Computed values

According to HSE06 hybrid DFT, Ca2C3 (C2/m) has a lowest q = 0 optical phonon frequency ν_opt (minus sign if imaginary) of 161.3 cm-1.
According to HSE06 hybrid DFT, Ag2Zn2AlGaTe6 (P1) (external pressure of 6 GPa) has a lowest q = 0 optical phonon frequency ν_opt (minus sign if imaginary) of 22.95 cm-1.
At the DFT (PBEsol) level, TaMo2SiC4 (P3m1) shows a lowest q = 0 optical phonon frequency ν_opt (minus sign if imaginary) of 91.55 cm-1.
At the r2SCAN meta-GGA level, Al5N4P (I-4m2) shows a lowest q = 0 optical phonon frequency ν_opt (minus sign if imaginary) of 143.6 cm-1.
At the GAM level, TiIr (Cmmm) (+1.5% biaxial strain in the (001) plane, other dimensions held) shows a lowest q = 0 optical phonon frequency ν_opt (minus sign if imaginary) of 88.04 cm-1.
At the DFT (PBEsol) level, Cd4SnTe5 (R-3m) (lattice parameters set to Pb4SnTe5 values) shows a lowest q = 0 optical phonon frequency ν_opt (minus sign if imaginary) of -47.41 cm-1.
At the PET-MAD-S 1.6 (machine-learned potential) level, Y2AlInO6 (Cm) shows a lowest q = 0 optical phonon frequency ν_opt (minus sign if imaginary) of 86.06 cm-1.
At the r2SCAN meta-GGA level, AgGa2Ge (P4/mmm) (remark: doubtful: it relaxed to a cell whose proportions differ from the given one's by over 8%) shows a lowest q = 0 optical phonon frequency ν_opt (minus sign if imaginary) of -46.45 cm-1.
According to BEEF-vdW, Heusler TiFe2Sn (Fm-3m) has a lowest q = 0 optical phonon frequency ν_opt (minus sign if imaginary) of 228.3 cm-1.
According to MACE-MPA-0 (machine-learned potential), NbMnFe (Imma) has a lowest q = 0 optical phonon frequency ν_opt (minus sign if imaginary) of 91.59 cm-1.
According to r2SCAN meta-GGA, Al3BN2P2 (Cm) (lattice parameters set to Al3BN2As2 values) has a lowest q = 0 optical phonon frequency ν_opt (minus sign if imaginary) of 168.8 cm-1.
At the PET-OMAD-S (machine-learned potential) level, ZnAlPSe (R3m) shows a lowest q = 0 optical phonon frequency ν_opt (minus sign if imaginary) of 76.62 cm-1.
At the r2SCAN meta-GGA level, LiRhS2 (P-3m1) ([0001], [1-100] shear strain component = +3%) shows a lowest q = 0 optical phonon frequency ν_opt (minus sign if imaginary) of 152.9 cm-1, a mean high-frequency relative permittivity of 11.66 and a n_avg (long-wavelength limit, mean over directions) of 3.415.
At the rVV10 level, S (sulfur) (Cmme) (external pressure of 1 GPa) shows a lowest q = 0 optical phonon frequency ν_opt (minus sign if imaginary) of 89.39 cm-1.
According to r2SCAN+D3(BJ)-ATM, LaSbO4 (lanthanum orthoantimonate) (I4_1/a) has a lowest q = 0 optical phonon frequency ν_opt (minus sign if imaginary) of 84.52 cm-1, a mean high-frequency relative permittivity of 4.040, a n_avg (long-wavelength limit, mean over directions) of 2.010 and a birefringence (ne − no) of -0.020.
At the MACE-MPA-0 (machine-learned potential) level, YPd (Cmcm) (lattice parameters set to YNi values) shows a lowest q = 0 optical phonon frequency ν_opt (minus sign if imaginary) of 92.58 cm-1.